Simulation summary

PBE+U run on Ba2NiTeO6 in R-3m finished: magnetic moment = 0.00 μB per formula unit
vdW-DF2 run on V4O2HF7 in P1 (remark: another spin order may be lower) finished: magnetic moment = 8.00 μB per formula unit
r2SCAN+U run on Y3CoO6 in Cmc21 finished: magnetic moment = 4.0 μB per formula unit
r2SCAN+rVV10 run on NaNi2BeAs in P4/nmm (remark: the magnetic order is undecided) finished: magnetic moment = 0.00 μB per formula unit